According to r²SCAN+D3(BJ), Ba2 Ca1 O8 V2 in R-3m has a CBM effective mass of 1.98 m_0. At the TASK level, Al2 Cd1 O4 in P-42m shows a CBM effective mass of 0.42 m_0. At the r²SCAN+U level, Ca1 O12 Ti4 Y3 in P1 shows a CBM effective mass of 3.00 m_0. According to r2SCAN, Ag6PdF8 in P-31m has a CBM effective mass of 0.45 m_0. At the r2SCAN level, O12 Rb2 Te1 W3 in P31c shows a CBM effective mass of 3.80 m_0. According to r²SCAN+rVV10, In2 Se2 Sr1 Te2 in Cccm has a CBM effective mass of 0.52 m_0. According to r²SCAN+U+rVV10, Cl6 H8 Mo1 N2 in C2/m has a CBM effective mass of 1.60 m_0. According to r²SCAN+rVV10, Ga2 Mn1 Se3 Te1 in P1 has a CBM effective mass of 1.10 m_0. According to r²SCAN+rVV10, As2 Rb2 S6 U1 in C2/m has a CBM effective mass of 32.00 m_0. According to r2SCAN, Bi4 F9 Mg2 Na1 O4 in C2/c has a CBM effective mass of 0.67 m_0. At the r2SCAN level, B2 S6 Sr3 in C2/c shows a CBM effective mass of 1.80 m_0. At the r2SCAN level, SrTm2O4 in Pnma shows a CBM effective mass of 0.72 m_0. According to HSE06, Sr2AuBiO6 in C2/m (remark: doubtful) has a CBM effective mass of 0.61 m_0. According to r²SCAN+SOC, Lu6 S12 W1 in R-3 (remark: doubtful) has a CBM effective mass of 0.95 m_0. At the HSE06 level, BeTiIrGa in F-43m shows a CBM effective mass of 3.22 m_0. According to r2SCAN, Ca4 Mg1 O6 Sr1 in C2/m (remark: doubtful) has a CBM effective mass of 0.61 m_0. At the r2SCAN level, SrAgGe2O6 in C2/c shows a CBM effective mass of 11.00 m_0. At the HSE06 level, Rb2AgRhF6 in Fm-3m shows a CBM effective mass of 0.87 m_0. At the r²SCAN+D3(BJ) level, 2H-CuAlO2 (+2.4% axial strain along [11-20] at fixed cross-section) shows a CBM effective mass of 0.70 m_0. At the r2SCAN level, Mg2NCl in R-3m shows a CBM effective mass of 0.27 m_0. At the r2SCAN level, CuScSe2 in C2/m shows a CBM effective mass of 0.51 m_0. At the PBEsol+U level, Ag1 Bi3 O6 in P2/m (fixed CuBi3O6 cell) (remark: doubtful) shows a CBM effective mass of 1.03 m_0. According to HSE06, Mg1 O6 Ta2 in P42/mnm (-4.5% biaxial strain parallel to (001), zero out-of-plane strain) has a CBM effective mass of 1.24 m_0. According to r2SCAN, LiCaRhH6 in F-43m has a CBM effective mass of 0.51 m_0.